Simulation summary

Formula & Space group & Case & Theory & Remark & Result \\
\hline
CoAuSb₂ & P3̄m1, trigonal & - & r²SCAN & - & cobalt site moment 0.63 Bohr magnetons \\
alpha-HfNBr & - & valence-band holes & HSE06+SOC & - & Seebeck coefficient at 600 K and a carrier concentration of 1e+18 cm⁻³ 569 μV/K; Seebeck coefficient at 600 K and a carrier concentration of 1e+19 cm⁻³ 371 μV/K; Seebeck coefficient at 600 K and a carrier concentration of 1e+20 cm⁻³ 174 μV/K; Seebeck coefficient at 600 K and a carrier concentration of 1e+21 cm⁻³ 38 μV/K \\
Mg5Pd6Bi & Cmmm & - & r²SCAN & - & Drude plasma frequency 5.06 eV; root-mean-square Fermi velocity 6.75 ×10⁵ m/s; product of resistivity and mean free path 13.7 ×10⁻¹⁶ Ω m²; minimum unscreened plasma frequency 5.01 eV; largest principal plasma frequency 5.15 eV; resistivity–mean free path product along the best axis 13.0 ×10⁻¹⁶ Ω m² \\
antiperovskite Cr₃NAs & - & - & TM & doubtful: the cells may be in different spin or electronic states, so their differences needn't come from the stated change & density of electronic states g(E) within roughly 0.4 eV on either side of the Fermi level 0.785 states/eV per atom; spin polarisation of the electronic states near the Fermi level -14.12 %; largest atomic spin magnetic moment 1.216 Bohr magnetons \\
Rb2K2OsO4 & C2/m & - & r2SCAN shifted to the HSE06 gap & - & theoretical absorption onset energy minus bandgap 0.12 eV; photon energy hν at the 10 per micron onset of direct absorption 4.43 eV; absorption coefficient at 589 nm from direct transitions 0.00 per μm; theoretical maximum power conversion efficiency of a 0.5 μm thick solar cell from direct absorption 5.1 % \\
Cs₃CePu₂Se₆ & C2/m, monoclinic & - & r2SCAN+rVV10 & - & electron effective mass along the b axis 11 m0; effective electron mass in the a direction 15 m0 \\
RuRhAu₂ & I4̄m2, tetragonal & - & PBEsol & - & E_form 0.32 eV per atom \\
FeRhPd & I4mm & - & r²SCAN & - & average imaginary part of the interband relative permittivity (800–2500 nm) 55 \\
L12 TiPt3 & Pm-3m & at 600 K & r²SCAN & - & third-order anharmonic force in classically sampled thermal configurations as a percent of the harmonic force 24; four-phonon scattering as a percentage of all scattering of heat-carrying phonons 15; percentage of lattice thermal conductivity from wave-like tunnelling 6 \\
Ca₆InGa & I4/mmm, tetragonal & - & r²SCAN & - & bare intraband plasma frequency ħω_p 4.16 eV; unscreened plasma energy (minimum over polarisation directions) 3.94 eV; lowest plasmon excitation energy 9.95 eV; −ε′/ε″ (633 nm) 1.7; solar absorptivity of the opaque material 29 %; visible light transmittance of a 10 nm film 61 % \\
Ra₃HgGe₂O₈ & P3̄m1, trigonal & - & HSE06 & - & theoretical band gap Eg 3.24 eV \\
TiTcO4 & I41md & - & r²SCAN & - & largest local moment 1.58 Bohr magnetons; μ0M 0.00 T; energetic preference for ferromagnetism over the lowest-lying alternative ordering -99 meV per magnetic atom \\
Lu(OH)₂Cl & P2₁/m, monoclinic & - & r2SCAN+SOC & - & valence-band spin splitting Δv 0.00 meV; valence-band linear Rashba/Dresselhaus spin-splitting coefficient 0.00 eV Å; spin splitting ΔCB 0.00 meV; spin-splitting coefficient αCB 0.00 eV Å \\
PdGe₁₁O₂₄ & C2, monoclinic & gap: own, wavelength: 589, thickness: 500 & r2SCAN with independent particles and r2SCANh's gap, at 589 nm & - & index of refraction at λ = 589 nm (if hν is below the direct bandgap) 2.13; double refraction at 589 nm (if that is longer than the direct-gap wavelength) 0.061 \\
TiRu2O6 & P21212 & (100) surface & r²SCAN & - & surface energy per unit area 1.43 J/m2 \\
TiNb₂Mn & I4/mmm, tetragonal & - & r²SCAN & - & ⟨q_Bader⟩(Ti) 1.11 e; ⟨q_Bader⟩(Nb) -0.05 e; ⟨q_Bader⟩(Mn) -1.01 e \\